compound  space group  functional  result
tetragonal molybdenum monoboride  -  r²SCAN  conventional cell volume 164.6 Å³; number of atoms in the cell 16
orthorhombic yttrium(III) sulfide  Fddd  r²SCAN  unit cell volume (80 atoms) 2086 Å³
trigonal HfAl₂MgO₆  P3̄m1  r²SCAN+D3(BJ)  conventional cell volume 109.8 Å³; number of formula units Z 1
tetragonal HfSbBi  P4/nmm  PBEsol  volume of the unit cell 151.4 Å³; number of atoms in the cell 6